BaCaTi₂O₆ (space group Imm2) was studied in SevenNet-l3i5+D3(BJ) (machine-learned potential), where its conventional cell volume equals 243.9 Å³ and its number of formula units Z equals 2.
Within DFT-LDA, tungstenite (WS₂) (space group P6₃/mmc) is found to have a unit cell volume of 102.0 Å³ and a number of atoms in the cell of 6.
Ga₆P₅As (space group P3m1) was studied in GFN1-xTB (tight binding), where its unit cell volume equals 273.1 Å³, its number of atoms in the cell equals 12 and its volume per atom equals 22.76 Å³.
SnPbSeTe (space group C2) was studied in hybrid DFT (HSE06), where its cell volume V (16 atoms) equals 506.2 Å³.